* Ag$_2$InBS$_4$ in I-4: r²SCAN magnetic moment 0.00 μB per formula unit
* BeP$_8$ in P-31m: r²SCAN magnetic moment 0.00 μB per formula unit
* Mn$_5$Ga$_2$Ge in I-4m2: HSE06 (remark: not the ground state) magnetic moment 0.00 μB per formula unit
* Co2RhS4 in C2/m: r²SCAN magnetic moment 0.00 μB per formula unit
* BiRuFe$_2$O$_6$ in R3: PBEsol (remark: another spin order may be lower) magnetic moment 1.00 μB per formula unit
* CrIrPd$_6$ in P4/mmm: r²SCAN-L (remark: doubtful; another spin order may be lower) magnetic moment 1.64 μB per formula unit
* Hf2V2Rh in I4/mmm: r²SCAN magnetic moment 0.00 μB per formula unit
* AlSiCN in Pmc2$_1$: r²SCAN+rVV10 magnetic moment 0.00 μB per formula unit